First-principles data

[revPBE] beta-Ti: cell volume V = 35.23 Å³, number of atoms in the cell = 2